First-principles data

palladium tin sulfide Pd₂SnS₁₂ in P1, no. 1 by derived from the RPA on formation and cohesion (on r2SCAN's orbitals) → formation energy per S atom by the RPA -0.21 eV